Computed values

At the r2SCAN+rVV10 level, NbTiTe4 (space group C2/m) shows an energy above hull of 27 meV/atom, a cohesive energy of 4.28 eV/atom, a states at Fermi level of 0.57 per eV per atom, an unenhanced Sommerfeld coefficient of 8.10 mJ/(mol K²), a density of 6.61 g/cm³ and a formation energy with spin-orbit coupling of -0.657 eV/atom.

At the r²SCAN level, CrCe2Na2S6 (space group C2/m) shows an energy above hull of 90 meV/atom, a cohesive energy of 4.55 eV/atom, a states at Fermi level of 0.92 per eV per atom, an unenhanced Sommerfeld coefficient of 23.8 mJ/(mol K²) and a density of 3.57 g/cm³.

At the r²SCAN level, SrTa2O6 (space group P4/mmm) shows an isochoric heat capacity (50 K) of 32.4 J/(mol K), an isochoric heat capacity (100 K) of 84.6 J/(mol K), an isochoric heat capacity (200 K) of 146.7 J/(mol K), an isochoric heat capacity (298 K) of 176.4 J/(mol K), an isochoric heat capacity (600 K) of 208.8 J/(mol K) and an isochoric heat capacity (1000 K) of 218.7 J/(mol K).

At the PBEsol+DMFT level, Sr2Ni2As2N (space group C2/m) (-1% uniaxial strain along [001]) shows an electronic heat capacity coefficient γ of 10.948 mJ/(mol K²).

According to r²SCAN, SnRh7 (space group Fm-3m) has an energy above hull of 8 meV/atom, a cohesive energy of 5.30 eV/atom, a states at Fermi level of 0.91 per eV per atom, an unenhanced Sommerfeld coefficient of 17.12 mJ/(mol K²), a density of 12.11 g/cm³ and a formation energy with spin-orbit coupling of -0.135 eV/atom.

At the r2SCAN+rVV10 level, amorphous Ge23Sb18Si18Se41 (remark: a learned potential made the glass) shows a vibrational entropy at 300 K of 4.50 k_B per atom and a zero-point energy of 32.4 meV/atom.

At the r²SCAN level, AuNb4 (space group Fmmm) shows an energy above hull of 35 meV/atom, a cohesive energy of 5.91 eV/atom, a states at Fermi level of 0.89 per eV per atom, an unenhanced Sommerfeld coefficient of 10.45 mJ/(mol K²), a density of 10.62 g/cm³ and a formation energy with spin-orbit coupling of -0.093 eV/atom.

At the r²SCAN level, Y2NiRu (space group Amm2) shows an energy above hull of 31 meV/atom, a cohesive energy of 5.12 eV/atom, a states at Fermi level of 0.59 per eV per atom, an unenhanced Sommerfeld coefficient of 5.56 mJ/(mol K²) and a density of 6.69 g/cm³.